DFT results

We ran r2SCAN+rVV10 on K2LiInP2 in Ibam and found that its Li quadrupolar coupling magnitude is 0.078 MHz, its highest ν_NQR(Li) is 0.043 MHz, its V_zz(In) is -1.77 ×10²¹ V/m², its EFG asymmetry parameter η at the In site is 0.67, its In quadrupolar coupling magnitude is 33.0 MHz and its highest ν_NQR(In) is 5.30 MHz.
We ran r2SCAN+rVV10 on La6AsP5 in C2/m and found that its Pugh's ratio B/G is 1.61, its P-wave velocity V_P is 5.17 km s⁻¹, its shear sound velocity is 3.01 km s⁻¹, its mean sound speed is 3.34 km s⁻¹, its Debye characteristic temperature is 328 K and its lower limit of lattice thermal conductivity is 0.68 W m⁻¹ K⁻¹.
When La3CoInS7 in P63 is calculated with DFT (r2SCAN), the electron effective mass is 16.00 m0.
We ran r2SCAN+rVV10 on In7Br9 in Pa-3 and found that its energy above the ground-state hull is 0.0 meV/atom, its cohesive energy is 2.80 eV/atom and its density ρ is 5.11 g/cm³.
When Ti7Al6 in R-3m is calculated with DFT (r2SCAN), the interband imaginary permittivity ε″ at 0.5 eV is 57, the interband imaginary permittivity ε″ at 0.75 eV is 46, the interband imaginary permittivity ε″ at 1 eV is 47, the interband imaginary permittivity ε″ at 1.25 eV is 43, the interband imaginary permittivity ε″ at 1.5 eV is 31 and the interband imaginary permittivity ε″ at 2 eV is 22.
When Ni4TlPb4Bi8 in Pm is calculated with DFT (r2SCAN), the volume per atom is 30 Å³/atom.
We ran DFT (r2SCAN) on BaPdTeO6 in P312 (remark: signs depend on the cell's orientation) and found that its r22 (ionic) is 0.66 pm/V and its r41 (ionic) is -0.41 pm/V.
When HfZnGa6 in P4/mmm is calculated with DFT (r2SCAN), the V_zz(Hf) is 2.17 ×10²¹ V/m², the EFG asymmetry parameter η at the Hf site is 0.00, the Hf quadrupolar coupling magnitude is 177 MHz, the highest ν_NQR(Hf) is 37.9 MHz, the V_zz(Zn) is -2.71 ×10²¹ V/m² and the EFG asymmetry parameter η at the Zn site is 0.00.
When a La3ScZn4(110) slab in P4/mmm (7.4 Å thick) is calculated with DFT (PBEsol), the work function φ is 3.3 eV.
We ran Meep, on r2SCAN on Ta4SiAs3 in Pmm2 and found that its dense-line contrast of the mask is 95.2 % and its mask's best-focus shift between two pitches is 5.4 nm.
When the interface of Ge with AlAs1−xSbx (x = 0.125), pseudomorphic on GaAs(110) is calculated with HSE06 + spin-orbit coupling (remark: this method failed a lab check: barrier for electrons), the CBO (AlAs0.875Sb0.125 − Ge) is -0.064 eV.
When Pb6Se5 in C2/m is calculated with HSE06 + spin-orbit coupling, the Seebeck coefficient S of the undoped material at room temperature along the principal axis of lowest conductivity is -69 uV/K, the Seebeck coefficient S of the undoped material at 600 K along the principal axis of lowest conductivity is -97 uV/K and the Seebeck coefficient S of the undoped material at 900 K along the principal axis of lowest conductivity is -101 uV/K.